We ran r2SCAN with HSE06 band edges on a manganese atom occupying a zinc lattice site in RbZn$_{4}$(BO$_{3}$)$_{3}$ [No. 13] (site 4g at 0.21 0.33 0.56) and found that its unpaired electron number in the q = +2 state is 3, its unpaired electron number in the q = +1 state is 4 and its unpaired electron number in the q = 0 state is 5.
When a gallium atom occupying a titanium lattice site in MgAl$_{2}$TiO$_{6}$ [No. 146] is calculated with r2SCAN with HSE06 band edges (remark: further charges may be stable), the unpaired electron number in the q = 0 state is 1 and the unpaired electron number in the q = -1 state is 0.00.